DFT (PBEsol) run on Al2IrSc, slab model of the (001) surface, thickness ≈ 14 Å, indices referred to the ordered cell, Ga substituted for the outermost Al finished: average DOS within approximately ±0.2 eV of the Fermi level = 0.548 states/eV per atom
vdW-DF-cx run on InPd (Pm-3m, #221), (111) biaxial strain, ε = -3% finished: mean atomic volume = 17.0 Å³ per atom
r2SCAN meta-GGA run on Ga2RhLa2 (C2/m, #12) finished: formation energy from the elements = -0.76 eV atom⁻¹
r2SCAN meta-GGA run on Hf3CN2 (P-3m1) finished: partial DOS of Hf 5d states at E_F per eV and Hf atom = 0.39, partial DOS of C 2p states at E_F per eV and C atom = 0.11, partial DOS of N 2p states at E_F per eV and N atom = 0.10
r2SCAN meta-GGA run on Zn2Ti3Sc2 (R3m, #160) finished: net magnetization = 0.02 Bohr magnetons per atom
r²SCAN+rVV10 run on a-Si85B15 (at.%, 2.456 g/cm3) (remark: a learned potential made the glass) finished: harmonic lattice specific heat C_V at 100 K = 0.301 J/(g K), harmonic lattice specific heat C_V at 150 K = 0.471 J/(g K), harmonic lattice specific heat C_V at 200 K = 0.601 J/(g K), harmonic lattice specific heat C_V at 250 K = 0.693 J/(g K), harmonic lattice specific heat C_V at 300 K = 0.758 J/(g K), harmonic lattice specific heat C_V at 400 K = 0.839 J/(g K)
rVV10 run on TaHf2Se4Te2 (P3m1, #156), +1% strain along the [1-100] axis, no transverse cell relaxation (remark: without LO-TO splitting) finished: maximum zone-center phonon frequency (no LO-TO splitting) = 215 cm^-1
r2SCAN meta-GGA run on Bi2O2S (I4/mmm) finished: electron effective mass in the ab plane = 0.18 mₑ, m_e* along c = 0.40 mₑ